Computed values

1. Mg7BeSe8 (P3m1, trigonal): PBEsol birefringence Δn (n_e − n_o) 0.025